Simulation summary

1. MoNbTa2S8 [Pmm2]: r2SCAN+rVV10 magnetic moment per formula unit 0.00 μB
2. NaMnInS3 [P63mc]: r²SCAN net magnetic moment 0.00 μB per formula unit
3. NbVO4 [Cmmm]: PBE (remark: other calculations of this phase find no net moment) magnetic moment per formula unit 1.82 μB
4. Sr2LaTe3 [I4/mmm]: r²SCAN total magnetic moment 0.00 μB per formula unit